Simulation summary

Mg3SbAs in C2/c, monoclinic by r2SCAN+rVV10 → magnetic moment 0.00 μB per formula unit
TiVW2 in Fm-3m, cubic by r²SCAN → magnetic moment 0.00 μB per formula unit
B27 FeB by vdW-DF-cx → magnetic moment 1.13 μB per formula unit
ZnHfN2 in P3m1 by HSE → magnetic moment 0.00 μB per formula unit